Simulation summary

According to DFT (r2SCAN), RuIr3 in Pm-3m has a conventional cell volume (4 atoms) of 56.41 Å³. At the DFT (r2SCAN) level, GaAlI4 in Pnna shows a unit cell volume of 1008 Å³, a number of formula units Z of 4 and a volume per atom of 42.01 Å³. According to r2SCAN+SOC, tetragonal SrYGa4 in I-4m2, no. 119 has a conventional cell volume of 273.1 Å³, a number of formula units Z of 2 and a volume per atom of 22.76 Å³. According to r2SCAN+D3(BJ), tetragonal AsNbS4 in I-4, no. 82 has a conventional cell volume of 309.3 Å³ and a number of atoms in the cell of 12.